InIrO4 (space group #13), T/K = 300 | r2SCAN | κ_L ∥ a (within one 100 nm grain): 6.7 W/(m K) | phonon thermal conductivity in the b direction inside one 100 nm grain: 6.5 W/(m K) | lattice thermal conductivity along the c axis within a single 100 nm grain: 10 W/(m K)
rock-salt GdP, (110)-oriented surface, t_film = 10.0 Å | LDA | vacuum work function: 3.80 eV
Pnnm Bi2O2S(011) on P4mm BaTiO3(100) | r2SCAN+rVV10 | work of separation per unit area: 1.13 J/m² | shortest interatomic distance across the interface: 1.89 Å | interface dipole potential step ΔV: -1.51 eV
AlInSe2Te (space group #8), biaxially strained by +1.6% in the (001) plane | HSE06+D3(BJ) | average volume per atom: 25.1 Å^3/atom
Bi2OSe2 (space group #12), in the unit cell of Bi2OS2 | rVV10 | frequency of the lowest Γ-point optical mode (negative values denote imaginary frequencies): 37.01 cm^-1
cubic CaTiO3 (space group Pm-3m) | r2SCAN | electron effective mass m_n* (density of states): 2.2 m_e | effective DOS N_c (T = 300 K): 8e+19 cm^-3 | gap to the next-higher conduction band: 0.00 eV | m_h*: 1.8 m_e | m*_DOS,h: 5.0 m_e | effective density of states in the valence band at 300 K: 2.8e+20 cm^-3
LuAlO3 (space group Pnma) | r2SCAN | rms displacement of Lu along the a axis at 298 K: 0.056 Å | r.m.s. amplitude of vibration of lutetium parallel to the b axis at 298 K: 0.060 Å | u_rms of Lu along c at 298 K: 0.060 Å | rms displacement of Al along the a axis at 298 K: 0.057 Å | r.m.s. amplitude of vibration of aluminum parallel to the b axis at 298 K: 0.054 Å | u_rms of Al along c at 298 K: 0.056 Å
Cl4VZn (space group #10) | r2SCAN+U+rVV10 | occupation n_3d per Zn atom: 10 | DOS-weighted average of E − E_VBM over occupied Zn 3d states: -6.84 eV | occupation n_3d per V atom: 3.6 | DOS-weighted average of E − E_VBM over occupied V 3d states: -0.88 eV | occupation n_3p per Cl atom: 5.6 | DOS-weighted average of E − E_VBM over occupied Cl 3p states: -3.76 eV
AgO8RbTc2 (space group #12) | r2SCAN | average volume per atom: 16.8 Å^3/atom
Ba6Cr2Na2O17Ru2 (space group #194) | r2SCAN | occupation n_5p per Ba atom: 5.9 | DOS-weighted average of E − E_VBM over occupied Ba 5p states: -12.54 eV | occupation n_3d per Cr atom: 3.9 | DOS-weighted average of E − E_VBM over occupied Cr 3d states: -5.22 eV | occupation n_4d per Ru atom: 5.5 | DOS-weighted average of E − E_VBM over occupied Ru 4d states: -5.07 eV
AuInSn (space group #131) | optB88-vdW | electronic density of states near the Fermi level (within about 0.4 eV): 0.374 states/eV per atom
Au4Sc3 (space group #139) | r2SCAN | distance between the nearest scandium and gold atoms: 2.81 Å | closest Au–Au contact distance: 2.82 Å
YPd6Al (space group P4/mmm) | r2SCAN | interband ε_2 at 3 eV: 15 | interband ε_2 at 5 eV: 7.1
SbSi2Y5 (space group #140) | r2SCAN | shear modulus G: 35.5 GPa | elastic modulus: 89.6 GPa | Poisson ratio: 0.26 | density ρ: 5.01 g/cm3 | modulus of hydrostatic compression: 62.7 GPa | A_U: 0.84
Gd2FeSbO7 (space group Imma) | r2SCAN+U | average electron effective mass: 3.60 m_e
Al2O7Sm2Sr (space group #139), T/K = 300 | r2SCAN | κ_ph ∥ a: 7.7 W/(m K) | phonon thermal conductivity along b: 7.7 W/(m K) | lattice thermal conductivity κ_l in the c direction: 5.5 W/(m K)
AgBC4N4 (space group #215), Sc(Ag), substitution level 1/4 | PBEsol+SOC | total magnetic moment per cell: 1.999 Bohr magnetons | largest atomic spin magnetic moment: 0.754 Bohr magnetons | highest atom-resolved orbital moment m_L in absolute value: 0.012 Bohr magnetons
Co2Mg3Tb4 (space group #10) | r2SCAN | shear modulus G: 24.5 GPa | elastic modulus: 62.5 GPa | Poisson ratio: 0.28 | density ρ: 6.32 g/cm3 | modulus of hydrostatic compression: 46.2 GPa | A_U: 0.85
Sb3Al on amorphous HfO2 | r2SCAN (remark: a learned potential made the glass) | Φ_m,vac (separated metal slab): 4.36 eV | unrelaxed work of separation: 1.30 J/m²
LaMoN3 (space group #40) | r2SCAN | energy above the convex hull: 18 meV atom⁻¹ | E_coh: 5.87 eV/atom | density ρ: 5.65 g/cm3
Pt4Sn (space group #87) | r2SCAN | average volume per atom: 16.2 Å^3/atom
YAlB4 (space group Cmmm) | r2SCAN | average volume per atom: 10.2 Å^3/atom
BiMn2O6Sn (space group #1) | r2SCAN+U | effective electron mass at 3° to the a direction: 2.6 m_e | electron effective mass m_e* at 2° to [01−1]: 5.6 m_e | electron effective mass m_e* at 7° to [1−1−1]: 35 m_e
SmAsO4 (space group I41/amd), holes | r2SCAN with spin–orbit coupling | (PF/τ)_max (300 K): 33 ×10¹⁰ W/(m K² s) | (PF/τ)_max (600 K): 54 ×10¹⁰ W/(m K² s) | (PF/τ)_max (900 K): 60 ×10¹⁰ W/(m K² s)